compound; symmetry; functional; mean bond length at the Sn site for 4-fold coordination [angstrom]; mean bond length at the C site for 4-fold coordination [angstrom]
SnC3Si6; Cm, #8; DFT (r2SCAN); 2.311; 1.966